| Compound | Space group | Method | Remark | Result |
|---|---|---|---|---|
| orthorhombic NaCa₂TaO₅ | Immm | HSE06 hybrid DFT | - | cell volume 252.7 Å³; number of formula units Z 2 |
| TaWMo2S8 | Imm2 | r2SCAN+D3(BJ) | - | unit-cell volume (Z = 2) 437.5 Å³; volume per atom 18.23 Å³ |
| cubic NaSrHgBi | F4̄3m | HSE06 hybrid DFT | - | cell volume V 497.5 Å³; number of formula units Z 4 |
| hexagonal Ba₂AgSbTe | P6₃/mmc | r2SCAN+rVV10 | - | volume of the unit cell (Z = 2) 358.0 Å³ |
| triclinic SeF | P1 | r2SCAN+rVV10 | - | cell volume (Z = 4) 163.5 Å³ |
| orthorhombic Bi₂Te₃ | Pnma | rev-vdW-DF2 | - | unit cell volume 695.2 Å³; number of atoms in the cell 20; volume per atom 34.76 Å³ |
| YGa | Cmcm | DFT (PBEsol) | - | volume of the unit cell 185.4 Å³; number of formula units Z 4; volume per atom 23.18 Å³ |
| trigonal Ta₅Mo | P3̄m1 | HSE03 | - | volume of the unit cell 105.7 Å³; number of atoms in the cell 6; volume per atom 17.62 Å³ |
| layered perovskite RbLaTa₂O₇ | - | r2SCAN meta-GGA | - | cell volume V 169.3 Å³; number of formula units Z 1; volume per atom 15.39 Å³ |
| PtGeSTe | R3m | PET-OMat-S (machine-learned potential) | - | volume of the unit cell (hexagonal axes, Z = 3) 247.9 Å³ |
| orthorhombic Ca₂CdSb₂ | Pnma | r2SCAN+rVV10 | - | cell volume (20 atoms) 585.6 Å³ |
| orthorhombic Au₃Sb | Pmm2 | DFT (PBEsol) | - | unit-cell volume 76.40 Å³; number of formula units Z 1 |
| rhombohedral MoNi₃ | R3̄m | MACE-MPA-0 (machine-learned potential) | - | unit-cell volume (hexagonal axes) 146.5 Å³; number of formula units Z 3 |
| triclinic C₈H₆Cl₂LiN₂O₅ | P1̄ | r2SCAN+rVV10 | - | unit-cell volume (Z = 2) 557.3 Å³; volume per atom 11.61 Å³ |
| rhombohedral H₆FeO₃F₃ | R3m | PET-OMat-S (machine-learned potential) | not the ground state; doubtful: it relaxed to a cell whose proportions differ from the given one's by over 8% | cell volume V (hexagonal axes) 413.4 Å³; number of formula units Z 3 |
| H4NF | P63mc | r2SCAN meta-GGA | - | unit-cell volume (12 atoms) 121.7 Å³; volume per atom 10.14 Å³ |
| monoclinic Cs₂NaCoF₆ | C2/m | r2SCAN+U | - | unit cell volume (40 atoms) 678.4 Å³ |
| cubic BaTiO₃ | Pm3̄m | HISS | - | cell volume V 62.23 Å³; number of atoms in the cell 5 |
| Pb2MgMoO6 | Pnma | r2SCAN+U | - | volume of the unit cell 523.2 Å³; number of formula units Z 4 |
| Co3NiAl4 | R3 | DFT (PBE) | - | cell volume (hexagonal axes) 292.5 Å³; number of formula units Z 3 |
| tetragonal BaRh₂P₂ | I4/mmm | HSE06 hybrid DFT | - | cell volume V (10 atoms) 194.3 Å³ |
| CdHgTe2 | Pmc21 | Stillinger-Weber (force field) | - | unit cell volume (8 atoms) 270.7 Å³ |
| trigonal PtB | P3̄m1 | r2SCAN meta-GGA | - | volume of the unit cell (Z = 2) 47.88 Å³; volume per atom 11.97 Å³ |
| CdHg4Se5 | I-4m2 | DFT (PBEsol) | - | unit-cell volume (20 atoms) 574.0 Å³ |
| triclinic ZrTi₂Ni₆ | P1̄ | r2SCAN meta-GGA | - | unit cell volume (Z = 1) 115.6 Å³; volume per atom 12.84 Å³ |
| Li4ZrNbTe2O12 | P1 | r2SCAN meta-GGA | - | unit-cell volume 214.2 Å³; number of formula units Z 1; volume per atom 10.71 Å³ |
| rhombohedral Ba₄HfO₆ | R3̄c | r2SCAN meta-GGA | - | cell volume V (hexagonal axes) 1206 Å³; number of formula units Z 6 |
| LaNiO4 | P-1 | PET-OMat-S (machine-learned potential) | - | volume of the unit cell 79.10 Å³; number of formula units Z 1 |
| monoclinic Li2ZrO3 | C2/c | DFT (PBE) | - | unit cell volume 249.1 Å³; number of atoms in the cell 24; volume per atom 10.38 Å³ |
| trigonal CuAsPCl | P3m1 | MACE-MPA-0+D3(BJ) (machine-learned potential) | - | volume of the conventional unit cell 72.94 Å³; number of atoms in the cell 4; volume per atom 18.24 Å³ |
| monoclinic ScTaO₄ | P2₁/c | r2SCAN meta-GGA | - | conventional cell volume (12 atoms) 142.4 Å³ |
| ZrGe2SiS8 | C2/m | SevenNet-0 (machine-learned potential) | doubtful: it relaxed to a cell whose proportions differ from the given one's by over 8% | unit-cell volume (Z = 2) 501.9 Å³ |